Simulation summary

Q: What does r²SCAN give for Lu(IO₃)F₂ (C2)?
A: The per-atom electron population of the occupied O(2p) states is 4.9, the occupied O 2p band centre relative to the VBM is -2.34 eV, the per-atom electron population of the occupied F(2p) states is 5.6 and the occupied F 2p band centre relative to the VBM is -2.90 eV.

Q: What does r²SCAN give for Ho2(C2O4)(HPO3)2·4H2O (P-1)?
A: The per-atom electron population of the occupied Ho(5d) states is 1.1, the occupied Ho 5d band centre relative to the VBM is -3.41 eV, the per-atom electron population of the occupied H(1s) states is 0.5, the occupied H 1s band centre relative to the VBM is -5.43 eV, the per-atom electron population of the occupied C(2p) states is 1.9 and the occupied C 2p band centre relative to the VBM is -6.13 eV.

Task: estimate the r2SCAN+rVV10 result for SrHfTe₃ (Pnma).
Answer: per-atom electron population of the occupied Hf(5d) states 2.7, per-atom electron population of the occupied Te(5s) states 1.8, barycentre of the filled part of the Te 5s band referenced to the Fermi energy -11.17 eV, per-atom electron population of the occupied Te(5p) states 4.8 and barycentre of the filled part of the Te 5p band referenced to the Fermi energy -2.75 eV

Task: estimate the r2SCAN+U result for Tl₂HgPu₃O₁₂ (P1̄).
Answer: per-atom electron population of the occupied Pu(6d) states 1.6, occupied Pu 6d band centre relative to the VBM -3.54 eV, per-atom electron population of the occupied Pu(5f) states 4.8, occupied Pu 5f band centre relative to the VBM -1.89 eV, per-atom electron population of the occupied O(2p) states 4.4 and occupied O 2p band centre relative to the VBM -2.31 eV

Task: estimate the r²SCAN result for SrNi₃Ga₂ (P6/mmm).
Answer: per-atom electron population of the occupied Ni(3d) states 8.9, barycentre of the filled part of the Ni 3d band referenced to the Fermi energy -1.84 eV, per-atom electron population of the occupied Ga(4s) states 1.3, barycentre of the filled part of the Ga 4s band referenced to the Fermi energy -6.91 eV, per-atom electron population of the occupied Ga(4p) states 2.5 and barycentre of the filled part of the Ga 4p band referenced to the Fermi energy -3.24 eV

Q: What does r2SCAN+rVV10 give for RbNaB2Cl8 (R-3m)?
A: The per-atom electron population of the occupied Rb(4p) states is 6.0, the occupied Rb 4p band centre relative to the VBM is -8.88 eV, the per-atom electron population of the occupied B(2p) states is 2.1, the per-atom electron population of the occupied Cl(3p) states is 5.3 and the occupied Cl 3p band centre relative to the VBM is -1.74 eV.

Q: What does r2SCAN+U give for KVP2O7 (P21/c)?
A: The per-atom electron population of the occupied K(3p) states is 6.0, the occupied K 3p band centre relative to the VBM is -12.71 eV, the per-atom electron population of the occupied V(3d) states is 3.0, the occupied V 3d band centre relative to the VBM is -2.25 eV, the per-atom electron population of the occupied P(3p) states is 1.1 and the occupied P 3p band centre relative to the VBM is -6.85 eV.

Task: estimate the r²SCAN result for Cu₄Au₃Al₄ (I4/mmm).
Answer: per-atom electron population of the occupied Cu(3d) states 9.7, barycentre of the filled part of the Cu 3d band referenced to the Fermi energy -3.62 eV, per-atom electron population of the occupied Au(5d) states 9.6, barycentre of the filled part of the Au 5d band referenced to the Fermi energy -5.99 eV, per-atom electron population of the occupied Al(3p) states 2.5 and barycentre of the filled part of the Al 3p band referenced to the Fermi energy -4.66 eV

Q: What does r2SCAN+U give for Mg2Mn3O8 (C2/m)?
A: The per-atom electron population of the occupied Mn(3d) states is 4.8, the occupied Mn 3d band centre relative to the VBM is -3.75 eV, the per-atom electron population of the occupied O(2p) states is 5.1 and the occupied O 2p band centre relative to the VBM is -2.71 eV.

Q: What does r2SCAN+rVV10 give for Ba4GeI4 (C2/m)?
A: The per-atom electron population of the occupied I(5p) states is 5.7 and the occupied I 5p band centre relative to the VBM is -4.18 eV.

Q: What does r2SCAN+rVV10 give for K₃AuTe (Cmcm)?
A: The per-atom electron population of the occupied K(3p) states is 6.0, the occupied K 3p band centre relative to the VBM is -13.68 eV, the per-atom electron population of the occupied Au(5d) states is 9.9, the occupied Au 5d band centre relative to the VBM is -2.27 eV, the per-atom electron population of the occupied Te(5s) states is 1.8 and the occupied Te 5s band centre relative to the VBM is -8.95 eV.

Task: estimate the r²SCAN result for Li₄Ca₅Pt₄ (I4/m).
Answer: per-atom electron population of the occupied Pt(5d) states 9.6 and barycentre of the filled part of the Pt 5d band referenced to the Fermi energy -2.78 eV

Q: What does r²SCAN give for InGaAl₂S₆ (C2/c)?
A: The per-atom electron population of the occupied In(5s) states is 0.9, the occupied In 5s band centre relative to the VBM is -5.78 eV, the per-atom electron population of the occupied In(5p) states is 1.4, the per-atom electron population of the occupied Ga(4s) states is 0.9, the occupied Ga 4s band centre relative to the VBM is -7.56 eV and the per-atom electron population of the occupied Ga(4p) states is 1.6.

Q: What does r²SCAN give for La₃Pt₂Zn₄ (C2/m)?
A: The per-atom electron population of the occupied Zn(3d) states is 9.9 and the barycentre of the filled part of the Zn 3d band referenced to the Fermi energy is -7.46 eV.

Task: estimate the r2SCAN+rVV10 result for NiSe2Br (C2/m).
Answer: per-atom electron population of the occupied Ni(3d) states 8.6, barycentre of the filled part of the Ni 3d band referenced to the Fermi energy -2.90 eV, per-atom electron population of the occupied Se(4p) states 4.2, barycentre of the filled part of the Se 4p band referenced to the Fermi energy -3.75 eV, per-atom electron population of the occupied Br(4p) states 5.3 and barycentre of the filled part of the Br 4p band referenced to the Fermi energy -2.08 eV

Task: estimate the r²SCAN result for FePt₅Ga₂ (Cmmm).
Answer: per-atom electron population of the occupied Fe(3d) states 6.4, barycentre of the filled part of the Fe 3d band referenced to the Fermi energy -3.82 eV, per-atom electron population of the occupied Pt(5d) states 9.0, barycentre of the filled part of the Pt 5d band referenced to the Fermi energy -3.63 eV, per-atom electron population of the occupied Ga(4s) states 1.3 and barycentre of the filled part of the Ga 4s band referenced to the Fermi energy -7.12 eV

Task: estimate the r2SCAN+rVV10 result for ScOBr (Pmmn).
Answer: per-atom electron population of the occupied Sc(3d) states 1.2, occupied Sc 3d band centre relative to the VBM -2.92 eV, per-atom electron population of the occupied O(2p) states 5.0, occupied O 2p band centre relative to the VBM -3.11 eV, per-atom electron population of the occupied Br(4p) states 5.4 and occupied Br 4p band centre relative to the VBM -1.27 eV

Task: estimate the r2SCAN+rVV10 result for In₂Te₃ (C2/m).
Answer: per-atom electron population of the occupied In(5s) states 1.1, occupied In 5s band centre relative to the VBM -5.77 eV, per-atom electron population of the occupied In(5p) states 1.7, per-atom electron population of the occupied Te(5s) states 1.8, occupied Te 5s band centre relative to the VBM -10.68 eV and per-atom electron population of the occupied Te(5p) states 4.3

Task: estimate the r²SCAN result for PbCuPuS3 (P21/m).
Answer: per-atom electron population of the occupied Pb(6s) states 1.9, occupied Pb 6s band centre relative to the VBM -8.08 eV, per-atom electron population of the occupied Pb(6p) states 1.4, per-atom electron population of the occupied Cu(3d) states 9.7, occupied Cu 3d band centre relative to the VBM -2.57 eV and per-atom electron population of the occupied Pu(6d) states 2.2

Task: estimate the r²SCAN result for Ho₄Co₃Ga₁₆ (P4/mmm).
Answer: per-atom electron population of the occupied Ho(5d) states 2.5, barycentre of the filled part of the Ho 5d band referenced to the Fermi energy -2.98 eV, per-atom electron population of the occupied Co(3d) states 8.0, barycentre of the filled part of the Co 3d band referenced to the Fermi energy -1.72 eV, per-atom electron population of the occupied Ga(4s) states 1.0 and barycentre of the filled part of the Ga 4s band referenced to the Fermi energy -6.61 eV

Task: estimate the r²SCAN result for YHfAg₆ (Pmm2).
Answer: per-atom electron population of the occupied Y(4d) states 2.3, barycentre of the filled part of the Y 4d band referenced to the Fermi energy -2.51 eV, per-atom electron population of the occupied Hf(5d) states 3.1, barycentre of the filled part of the Hf 5d band referenced to the Fermi energy -2.25 eV, per-atom electron population of the occupied Ag(4d) states 9.8 and barycentre of the filled part of the Ag 4d band referenced to the Fermi energy -5.22 eV

Task: estimate the r²SCAN result for Nb₆V₃Ni₃C₂ (Imm2).
Answer: per-atom electron population of the occupied C(2p) states 3.2 and barycentre of the filled part of the C 2p band referenced to the Fermi energy -4.17 eV

Task: estimate the r²SCAN result for Cu₃ZnCr₈Se₁₆ (R3m).
Answer: per-atom electron population of the occupied Se(4p) states 4.6 and barycentre of the filled part of the Se 4p band referenced to the Fermi energy -3.03 eV

Task: estimate the r²SCAN result for V2GaC (P63/mmc).
Answer: per-atom electron population of the occupied C(2p) states 3.3 and barycentre of the filled part of the C 2p band referenced to the Fermi energy -4.69 eV

Task: estimate the r²SCAN result for LaCuZn₃ (P6₃/mmc).
Answer: per-atom electron population of the occupied Zn(3d) states 10 and barycentre of the filled part of the Zn 3d band referenced to the Fermi energy -7.32 eV

Task: estimate the r²SCAN result for CuCr₄RhSe₈ (F4̄3m).
Answer: per-atom electron population of the occupied Cu(3d) states 9.7, barycentre of the filled part of the Cu 3d band referenced to the Fermi energy -2.27 eV, per-atom electron population of the occupied Cr(3d) states 4.8, barycentre of the filled part of the Cr 3d band referenced to the Fermi energy -2.35 eV, per-atom electron population of the occupied Rh(4d) states 8.1 and barycentre of the filled part of the Rh 4d band referenced to the Fermi energy -2.39 eV

Task: estimate the r²SCAN result for La₂Pd₄CuZn₃ (P4̄m2).
Answer: per-atom electron population of the occupied La(5d) states 2.2, barycentre of the filled part of the La 5d band referenced to the Fermi energy -2.54 eV, per-atom electron population of the occupied La(4f) states 0.2, barycentre of the filled part of the La 4f band referenced to the Fermi energy -2.06 eV, per-atom electron population of the occupied Pd(4d) states 9.4 and barycentre of the filled part of the Pd 4d band referenced to the Fermi energy -3.23 eV

Task: estimate the r²SCAN result for Pt5Zn2Ge (Pbam).
Answer: per-atom electron population of the occupied Pt(5d) states 9.2, barycentre of the filled part of the Pt 5d band referenced to the Fermi energy -3.50 eV, per-atom electron population of the occupied Zn(3d) states 10, barycentre of the filled part of the Zn 3d band referenced to the Fermi energy -7.39 eV, per-atom electron population of the occupied Ge(4s) states 1.4 and barycentre of the filled part of the Ge 4s band referenced to the Fermi energy -10.17 eV

Q: What does r2SCAN+U give for Ni₃OF₅ (P2/m)?
A: The per-atom electron population of the occupied Ni(3d) states is 8.1, the occupied Ni 3d band centre relative to the VBM is -2.53 eV, the per-atom electron population of the occupied O(2p) states is 4.8, the occupied O 2p band centre relative to the VBM is -3.16 eV, the per-atom electron population of the occupied F(2p) states is 5.7 and the occupied F 2p band centre relative to the VBM is -3.92 eV.

Task: estimate the r²SCAN result for Sc₃RuPt₂Ge₃ (Amm2).
Answer: per-atom electron population of the occupied Sc(3d) states 1.9, barycentre of the filled part of the Sc 3d band referenced to the Fermi energy -2.36 eV, per-atom electron population of the occupied Ru(4d) states 7.5, barycentre of the filled part of the Ru 4d band referenced to the Fermi energy -2.38 eV, per-atom electron population of the occupied Pt(5d) states 8.9 and barycentre of the filled part of the Pt 5d band referenced to the Fermi energy -4.06 eV

Q: What does r2SCAN+U give for Sr₃YFe₂O₈ (Cm)?
A: The per-atom electron population of the occupied Y(4d) states is 1.2, the occupied Y 4d band centre relative to the VBM is -2.65 eV, the per-atom electron population of the occupied Fe(3d) states is 5.6, the occupied Fe 3d band centre relative to the VBM is -6.06 eV, the per-atom electron population of the occupied O(2p) states is 5.2 and the occupied O 2p band centre relative to the VBM is -2.54 eV.

Task: estimate the r²SCAN result for Ba3InRuIrO9 (P63mc).
Answer: per-atom electron population of the occupied Ru(4d) states 5.7, occupied Ru 4d band centre relative to the VBM -4.80 eV, per-atom electron population of the occupied Ir(5d) states 6.6, occupied Ir 5d band centre relative to the VBM -3.82 eV, per-atom electron population of the occupied O(2p) states 5.0 and occupied O 2p band centre relative to the VBM -3.53 eV